DFT results

Formula & Symmetry & Case & Method & Remark & Result \\
\hline
Ca₂SrF₇ & C2/m, #12 & - & r2SCAN meta-GGA & - & Ca quadrupolar coupling constant C_Q (absolute value) 1.06 MHz; highest zero-field quadrupole resonance frequency of the Ca nuclei 0.228 MHz \\
Li2BaW2O8 & P21/c & temperature: 300 & Boltzmann equation in PET-MAD, on a structure that the potential relaxed and DFT didn't & - & direction-averaged lattice thermal conductivity at room temperature from the phonon BTE with a machine-learning interatomic potential 0.80 W m-1 K-1; largest principal value of the lattice thermal conductivity tensor at room temperature (machine learning interatomic potential, phonon BTE) 0.94 W m-1 K-1; lowest principal lattice thermal conductivity (LTC) at room temperature from a phonon BTE calculation with a machine learning potential (MLP) 0.69 W m-1 K-1; lattice thermal conductivity anisotropy ratio κ_max/κ_min at room temperature (BTE, machine-learned potential) 1.36; mean lattice contribution to the thermal conductivity at room temperature with all elements monoisotopic (Boltzmann equation, machine-learnt potential) 0.80 W m-1 K-1; mean relative phonon linewidth at room temperature (BTE, machine-learning potential) 4.91 % \\
CuMoNb₂ & P4/mmm, #123 & - & r2SCAN meta-GGA & - & Nb 4d partial density of states at the Fermi level per eV per Nb atom 1.14; Mo 4d partial density of states at the Fermi level per eV per Mo atom 0.49; Cu 3d partial density of states at the Fermi level per eV per Cu atom 0.26 \\
AgY₄Se₂S & P2/m, #10 & - & r2SCAN meta-GGA & - & mean atoms-in-molecules (AIM) charge on Ag -1.96 e; mean atoms-in-molecules (AIM) charge on Y 1.71 e; mean atoms-in-molecules (AIM) charge on Se -1.60 e; mean atoms-in-molecules (AIM) charge on S -1.69 e \\
Rh₀.₃₇₅Zr₂.₆₂₅N₄ & Pnma, #62 & statistically disordered mixed crystal & HSE06 hybrid DFT & - & calculated band-gap energy 1.01 eV \\
Hf2FeCo6 & C2/m & - & r2SCAN meta-GGA & - & net magnetization 1.16 μ_B/atom \\
TaScCa₂O₆ & Fm3̄m, #225 & - & r2SCAN meta-GGA & - & V/N 12.9 Å3/atom \\
CuScSi & P6̄2m, #189 & - & HSE06 with spin–orbit coupling & - & σ/τ at zero doping and T = 300 K 100 ×10¹⁸ per Ω m s; σ/τ at zero doping and T = 600 K 100 ×10¹⁸ per Ω m s; σ/τ at zero doping and T = 900 K 100 ×10¹⁸ per Ω m s \\
beta-Ga₂O₃ & C2/m, #12 & interstitial Pd, in the growth regime where the defect forms most readily & r2SCAN with HSE06 band edges & further charges may be stable & ΔH_f (E_F = E_VBM + E_g/2) 3.84 eV \\
CuAuF5 & C2/c & - & r2SCAN+U+rVV10 & - & E_above_hull 64 meV per atom; D_calc 6.48 g/cm³; formation energy per atom including spin-orbit coupling -1.434 eV/atom \\
ZnRh₄La₂Ge₃ & C222, #21 & Si-for-Ge substitution (4-fold site), 1 of 9 replaced & r2SCAN+SOC & - & electronic density of states near the Fermi level (within about 0.4 eV) 0.573 states/eV per atom \\
Al₂GaAs₂Sb & I4̄m2, #119 & pressure: 6 GPa & TASK & - & calculated minimum direct band gap 2.063 eV \\
IrSF & P3m1, #156 & - & HSE06 hybrid DFT & - & calculated smallest direct gap 3.16 eV; calculated E_g (with SOC) 1.90 eV; calculated direct gap E_g,dir with spin-orbit coupling included 2.64 eV \\
AlVSbO6 & P42nm & at 600 K & r2SCAN+U & - & frequency ω at which the normalized cumulative κ_L of 100 nm grains reaches 50% 122 cm⁻¹; frequency ω at which the normalized cumulative κ_L of 100 nm grains reaches 90% 350 cm⁻¹ \\
Zr₁₆Mg₇Sc₈Ba₂C₁₉ & P3m1, #156 & - & r2SCAN meta-GGA & - & V/N 18.4 Å3/atom \\
CuMnVO4 & Cmcm & (010) surface & r2SCAN+U & - & surface formation energy 0.55 J m-2 \\